First-principles data

r2SCAN meta-GGA run on Mg3V2O8 [Cmce] finished: slope of the VB edge energy vs. temperature at T = 300 K in a fixed cell = 0.39 meV/K, zero-point renormalization of the valence band maximum at fixed lattice parameters = 359 meV, VBM renormalization at 300 K without thermal expansion = 416 meV
r2SCAN meta-GGA run on ZnGeAsP [I2₁2₁2₁, #24] finished: CBM shift per unit temperature at 300 K excluding lattice expansion = -0.21 meV/K, ZPR_c at fixed lattice constants = -32 meV, electron–phonon renormalisation of the conduction band minimum at 300 K with fixed lattice parameters = -74 meV